DFT results

Compound	Symmetry	Functional	Remark	Result
CrVO4-type InVO₄	-	PBE0	-	cell volume 326.4 Å³; number of atoms in the cell 24; volume per atom 13.60 Å³
GeBiSe₃	R3̄, No. 148	HSE06+D3	-	volume of the unit cell (hexagonal axes) 854.3 Å³; number of formula units Z 6
Ba₂SrNBi	P4/mmm, No. 123	GAM	-	unit cell volume (Z = 1) 173.5 Å³
Y₅Zn₂	C2/c, No. 15	r²SCAN	-	cell volume 783.4 Å³; number of formula units Z 4; volume per atom 27.98 Å³
Ti₂NbSb	P4/mmm, No. 123	GGA-PBEsol	-	volume of the conventional unit cell (4 atoms) 70.32 Å³
Tl6SI4	P4/mnc	BLYP	it relaxed far from the starting structure	cell volume 1111 Å³; number of atoms in the cell 22
La(HSO₄)₃	P6₃, No. 173	r²SCAN	-	unit cell volume 460.6 Å³; number of atoms in the cell 38
V₈Co	I4/mmm, No. 139	r²SCAN	-	unit-cell volume 231.3 Å³; number of atoms in the cell 18; volume per atom 12.85 Å³
double perovskite Sr₂TiMoO₆	Fm3̄m, No. 225	SevenNet-l3i5 (machine-learned potential)	-	unit cell volume (40 atoms) 515.6 Å³; volume per atom 12.89 Å³
HfZr5N6	C2/m	PET-MAD-S 1.6 (machine-learned potential)	-	unit cell volume (24 atoms) 289.9 Å³
MgPtGa	P-6m2	DFT-LDA	-	volume of the unit cell 47.34 Å³; number of atoms in the cell 3; volume per atom 15.78 Å³
Na₂Si₅B₅₀O₁₈	P1, No. 1	r²SCAN+rVV10	-	volume of the conventional unit cell 646.5 Å³; number of atoms in the cell 75